{"compound": "ZrW2N3", "space_group": "R32", "method": "PET-MAD-S 1.6 (machine-learned potential)", "lowest optical phonon at the zone centre (negative if imaginary) [cm⁻¹]": 141.4}
{"compound": "VTi2S3Se3", "space_group": "P3m1", "method": "rVV10", "lowest optical phonon at the zone centre (negative if imaginary) [cm⁻¹]": 25.77}
{"compound": "BeHg4STe4", "space_group": "Imm2", "method": "PET-OMat-S (machine-learned potential)", "lowest optical phonon at the zone centre (negative if imaginary) [cm⁻¹]": -211.1}
{"compound": "CdHg2Zn2Se5", "space_group": "I-4m2", "system": "+2% biaxial strain in the (001) plane", "method": "r2SCAN", "lowest optical phonon at the zone centre (negative if imaginary) [cm⁻¹]": 21.90}
{"compound": "CaLiYIn", "space_group": "F-43m", "method": "HSE12s+SOC", "lowest optical phonon at the zone centre (negative if imaginary) [cm⁻¹]": 114.0}
{"compound": "Sc2SbBi", "space_group": "P6_3/mmc", "method": "BEEF-vdW", "lowest optical phonon at the zone centre (negative if imaginary) [cm⁻¹]": 55.57}
{"compound": "PtSnO", "space_group": "P3m1", "method": "r²SCAN+rVV10", "lowest optical phonon at the zone centre (negative if imaginary) [cm⁻¹]": 120.2}
{"compound": "baddeleyite titania", "system": "(001) plane strained biaxially by +3%, remaining dimensions unchanged", "method": "HSE06", "lowest optical phonon at the zone centre (negative if imaginary) [cm⁻¹]": 111.1}
{"compound": "K2NaSnOF5", "space_group": "I4mm", "method": "SevenNet-l3i5 (machine-learned potential)", "lowest optical phonon at the zone centre (negative if imaginary) [cm⁻¹]": -70.44}
{"compound": "Zr2TaSiC4", "space_group": "P3m1", "system": "-1.5% equibiaxial strain in (11-20)", "method": "PBEsol", "lowest optical phonon at the zone centre (negative if imaginary) [cm⁻¹]": 46.50}
{"compound": "W4S3Se5", "space_group": "P3m1", "system": "+2.4% biaxial strain in the (0001) plane, other dimensions held", "method": "PET-OMAD-S+D3(BJ) (machine-learned potential)", "lowest optical phonon at the zone centre (negative if imaginary) [cm⁻¹]": 19.04}
{"compound": "WCuNi2", "space_group": "I-4m2", "system": "keeping the WPtNi2 lattice", "method": "MACE-MPA-0 (machine-learned potential)", "lowest optical phonon at the zone centre (negative if imaginary) [cm⁻¹]": 91.46}
{"compound": "Ga4AlInN6", "space_group": "Cmmm", "system": "+1.6% [001] uniaxial strain", "method": "PET-OMat-S (machine-learned potential)", "lowest optical phonon at the zone centre (negative if imaginary) [cm⁻¹]": -148.2}
{"compound": "AlB2As3", "space_group": "P3m1", "method": "r2SCAN", "lowest optical phonon at the zone centre (negative if imaginary) [cm⁻¹]": 83.33, "mean lattice thermal conductivity at 300 K [W/(m K)]": 91.55, "lattice thermal conductivity across the c axis at 300 K [W/(m K)]": 109.0, "lattice thermal conductivity along the c axis at 300 K [W/(m K)]": 56.63, "mean lattice thermal conductivity at 300 K with a single isotope of each element [W/(m K)]": 93.18}
{"compound": "NaAgCdGeSe4", "space_group": "I-4", "system": "+1% [100] uniaxial strain", "method": "PET-MAD-S 1.6 (machine-learned potential)", "lowest optical phonon at the zone centre (negative if imaginary) [cm⁻¹]": 29.07}
{"compound": "Mg4AuAl", "space_group": "I422", "method": "HSE06", "lowest optical phonon at the zone centre (negative if imaginary) [cm⁻¹]": 93.24}
{"compound": "MgPd5", "space_group": "P-62m", "method": "SevenNet-0 (machine-learned potential)", "lowest optical phonon at the zone centre (negative if imaginary) [cm⁻¹]": 69.96}
{"compound": "ordered W0.5Mo0.5O2", "space_group": "R3m", "method": "r²SCAN+rVV10", "lowest optical phonon at the zone centre (negative if imaginary) [cm⁻¹]": 29.64}
{"compound": "HgI2", "space_group": "Cmc21", "system": "at 0.5 GPa", "method": "r²SCAN+D3(BJ)", "lowest optical phonon at the zone centre (negative if imaginary) [cm⁻¹]": 12.52}
{"compound": "Ca2WSe5", "space_group": "C2", "method": "PET-OMAD-S (machine-learned potential)", "lowest optical phonon at the zone centre (negative if imaginary) [cm⁻¹]": 35.54}
{"compound": "NiAs-type AlAs", "space_group": "P63/mmc", "system": "-1% uniaxial strain along [0001]", "method": "GFN1-xTB (tight binding)", "remark": "doubtful: it relaxed to a cell whose proportions differ from the given one's by over 8%", "lowest optical phonon at the zone centre (negative if imaginary) [cm⁻¹]": 122.6}
{"compound": "ScMnAsO", "space_group": "P4/nmm", "system": "+1% biaxial strain in the (001) plane", "method": "r2SCAN", "lowest optical phonon at the zone centre (negative if imaginary) [cm⁻¹]": 36.85}
{"compound": "Mo3Ag", "space_group": "P2/m", "method": "HSE06", "lowest optical phonon at the zone centre (negative if imaginary) [cm⁻¹]": 56.91}
{"compound": "zirconium(IV) sulfide (ZrS2)", "space_group": "R-3m", "method": "r²SCAN+D3(BJ)", "lowest optical phonon at the zone centre (negative if imaginary) [cm⁻¹]": 161.5}